Computed values

Crystal	Space group	Method	Theoretical VBM–CBM gap [eV]
HgSiTe	#156	HSE06	0.0